First-principles data

Ga3BP4 (space group R3m, #160) was studied in r2SCAN meta-GGA, where its lowest optical phonon frequency at Γ (imaginary shown as negative) equals 73.48 cm⁻¹.
delta-NbNi3 (under biaxial strain of -0.8% in the (010) plane) was studied in DFT (PBEsol), where its lowest optical phonon frequency at Γ (imaginary shown as negative) equals 149.7 cm⁻¹.
cubic Laves phase LaNi2 was studied in SevenNet-l3i5 (machine-learned potential), where its lowest optical phonon frequency at Γ (imaginary shown as negative) equals 92.97 cm⁻¹.
Within LC-ωPBE, YScAl2N4 (space group P4mm, #99) is found to have a lowest optical phonon frequency at Γ (imaginary shown as negative) of -225.2 cm⁻¹.
YbNi4Cd (space group F-43m, #216) (under biaxial strain of -3% in the (111) plane) was studied in r2SCAN meta-GGA, where its lowest optical phonon frequency at Γ (imaginary shown as negative) equals 126.6 cm⁻¹.
Within SevenNet-0 (machine-learned potential), Ti4TaCo5 (space group P4/mmm, #123) is found to have a lowest optical phonon frequency at Γ (imaginary shown as negative) of 29.82 cm⁻¹.
LaCu2Ga3 (space group P6/mmm, #191) (under biaxial strain of +1.6% in the (10-10) plane) was studied in PET-OMat-S (machine-learned potential), where its lowest optical phonon frequency at Γ (imaginary shown as negative) equals 65.83 cm⁻¹.
ordered Cd0.6Mg0.4S0.8Te0.2 (space group R3m, #160) was studied in PET-OMat-S+D3(BJ) (machine-learned potential), where its lowest optical phonon frequency at Γ (imaginary shown as negative) equals 24.30 cm⁻¹.
Pt2CoNiAl4 (space group P4mm, #99) was studied in PET-OMat-S (machine-learned potential), where its lowest optical phonon frequency at Γ (imaginary shown as negative) equals 46.66 cm⁻¹.
Within PET-OMAD-S (machine-learned potential), Y2Zn3Al (space group Cm, #8) is found to have a lowest optical phonon frequency at Γ (imaginary shown as negative) of 85.64 cm⁻¹.
Zr5TaZn4 (space group P4/mmm, #123) was studied in DFT (PBEsol), where its lowest optical phonon frequency at Γ (imaginary shown as negative) equals 55.41 cm⁻¹.
Bi2PS (space group R-3m, #166) (same cell size and shape as Bi2AsS) was studied in PET-MAD-S 1.6 (machine-learned potential) (remark: doubtful: it relaxed to a cell whose proportions differ from the given one's by over 8%), where its lowest optical phonon frequency at Γ (imaginary shown as negative) equals 44.73 cm⁻¹.
Within DFT (PBEsol), SnTaNbO6 (space group Cm) (-1% biaxial strain in the (001) plane) is found to have a lowest optical phonon frequency at Γ (imaginary shown as negative) of -56.86 cm⁻¹.
ZrCuAl2 (space group P4/mmm, #123) was studied in r2SCAN meta-GGA, where its lowest optical phonon frequency at Γ (imaginary shown as negative) equals 112.3 cm⁻¹.
Al2Ga3P4Sb (space group R3m) was studied in SevenNet-l3i5 (machine-learned potential), where its lowest optical phonon frequency at Γ (imaginary shown as negative) equals 46.03 cm⁻¹.
Within r2SCAN meta-GGA, InPOTeSe2 (space group P1, #1) is found to have a lowest optical phonon frequency at Γ (imaginary shown as negative) of 43.78 cm⁻¹, a direction-averaged optical dielectric constant of 6.092 and a directionally averaged long-wavelength refractive index of 2.468.
Ca4TaNbN6 (space group C2) was studied in r2SCAN meta-GGA, where its lowest optical phonon frequency at Γ (imaginary shown as negative) equals 72.89 cm⁻¹, its direction-averaged optical dielectric constant equals 5.943 and its directionally averaged long-wavelength refractive index equals 2.438.
Rh2CdLi3 (space group Cmmm, #65) was studied in r2SCAN meta-GGA, where its lowest optical phonon frequency at Γ (imaginary shown as negative) equals -109.8 cm⁻¹.
Within HSE06 hybrid DFT, Cs2Al2As2S (space group C2/m, #12) is found to have a lowest optical phonon frequency at Γ (imaginary shown as negative) of 47.85 cm⁻¹.
B5N3PAs (space group Imm2, #44) (under biaxial strain of +3% in the (100) plane) was studied in DFT (PBEsol), where its lowest optical phonon frequency at Γ (imaginary shown as negative) equals 154.1 cm⁻¹.
Hf4SnPbAs6 (space group I-42m, #121) was studied in SevenNet-l3i5 (machine-learned potential), where its lowest optical phonon frequency at Γ (imaginary shown as negative) equals 23.12 cm⁻¹.
Within PET-MAD-S 1.6 (machine-learned potential), Ba3STe2 (space group I4/mmm, #139) is found to have a lowest optical phonon frequency at Γ (imaginary shown as negative) of 39.60 cm⁻¹.
lead(II) selenide (space group P3m1, #156) was studied in DFT-LDA, where its lowest optical phonon frequency at Γ (imaginary shown as negative) equals 85.37 cm⁻¹.
ordered Cs0.25K0.25Rb0.5LiTe (space group I4mm, #107) (under biaxial strain of +1.5% in the (001) plane) was studied in DFT (PBEsol), where its lowest optical phonon frequency at Γ (imaginary shown as negative) equals 52.84 cm⁻¹, its direction-averaged optical dielectric constant equals 4.646, its directionally averaged long-wavelength refractive index equals 2.155 and its extraordinary minus ordinary refractive index equals -0.093.
InAl4N3As2 (space group I-4m2, #119) was studied in r2SCAN meta-GGA, where its lowest optical phonon frequency at Γ (imaginary shown as negative) equals 42.63 cm⁻¹.
LaCdSi (space group I4_1md, #109) was studied in r2SCAN meta-GGA, where its lowest optical phonon frequency at Γ (imaginary shown as negative) equals 62.46 cm⁻¹.
Within r2SCAN meta-GGA, AlB3N4 (space group P-43m) (+3% uniaxial strain along [111]) is found to have a lowest optical phonon frequency at Γ (imaginary shown as negative) of 468.1 cm⁻¹, a directionally averaged lattice thermal conductivity κ_L at 300 K of 91.25 W/mK, a lattice contribution to the thermal conductivity normal to the c axis at 300 K of 97.01 W/mK, a κ_L along the c axis at 300 K of 79.72 W/mK and an average lattice thermal conductivity of the isotopically pure crystal at 300 K of 95.30 W/mK.
Within SevenNet-0 (machine-learned potential), TaTiC (space group P31m) is found to have a lowest optical phonon frequency at Γ (imaginary shown as negative) of 87.89 cm⁻¹.
AuO2F6 (space group P-1, #2) (at 2 gigapascals) was studied in rVV10, where its lowest optical phonon frequency at Γ (imaginary shown as negative) equals 111.8 cm⁻¹.
dimanganese phosphide (space group P4/nmm, #129) (same cell size and shape as Mn2As) was studied in DFT (PBEsol), where its lowest optical phonon frequency at Γ (imaginary shown as negative) equals 36.48 cm⁻¹.
Within r2SCAN meta-GGA, Mo2Ru2CoIrSi6 (space group Fmm2, #42) (sheared by +1.2% between the [010] and [001] axes) is found to have a lowest optical phonon frequency at Γ (imaginary shown as negative) of 120.5 cm⁻¹.
1T-vanadium(IV) selenide (under biaxial strain of -0.8% in the (0001) plane) was studied in r2SCAN+D3(BJ), where its lowest optical phonon frequency at Γ (imaginary shown as negative) equals 129.5 cm⁻¹.